Computed values

HSE predicts that Sr₃SeO₆ (R3̄, no. 148) has a calculated band-gap energy of 4.76 eV.